DFT results

C2H4N2S2 in P21/c by PBEsol+D3 (remark: doubtful: it includes the strain energy of another functional's geometry) => formation energy -0.04 eV/atom
PdCu2Ag in Fm-3m by r²SCAN => formation energy -0.03 eV/atom
tetragonal SrCuSe2 in P4/mmm by PBEsol => formation energy -0.97 eV/atom
tetragonal RuRh4 in I4/m by r²SCAN => formation energy 0.01 eV/atom
tetragonal FePd6Au in P4/mmm by r²SCAN => formation energy -0.12 eV/atom
rhombohedral RbBrCl2 in R-3m by r²SCAN => formation energy -1.25 eV/atom [experimental value: RbBrCl2 (phase not stated): formation enthalpy = -116.2 kcal/mol (298 K)]
Mn2CoGa in Cmcm by r²SCAN => formation energy -0.28 eV/atom
monoclinic PbFe2I6 in C2/m by rVV10 => formation energy -0.57 eV/atom [experimental value: PbFe2I6 (phase not stated): formation enthalpy = -425.1 kJ/mol]
orthorhombic Sc2ZrGeN in Cmcm by r²SCAN => formation energy -1.30 eV/atom
monoclinic ZrSnO4 in C2/c by r²SCAN => formation energy -2.74 eV/atom
orthorhombic Ba2PbSrO4 in Cmmm by LDA => formation energy -2.54 eV/atom
BaSn3Pd in I4mm by HSE06 => formation energy -0.72 eV/atom